Calculated properties

| Crystal | Space group | Method | Unit cell volume (Z = 2) [Å³] | Volume per atom [Å³] |
|---|---|---|---|---|
| SrIrZn2 | Cm | BEEF-vdW | 183.9 | 22.99 |